First-principles data

Crystal; Symmetry; Theory; Formation energy relative to the convex hull [meV atom⁻¹]; Cohesive energy (E_coh) [eV atom⁻¹]; DOS at the Fermi level [per eV per atom]; Unenhanced Sommerfeld coefficient γ [mJ/(mol K²)]; Crystallographic density Dx [g/cm3]
ScCuGe; P-62m; r2SCAN meta-GGA; 0.0; 4.64; 0.15; 1.05; 6.23
Pd8CuSi2; Immm; r2SCAN meta-GGA; 59; 4.59; 0.37; 9.6; 10.25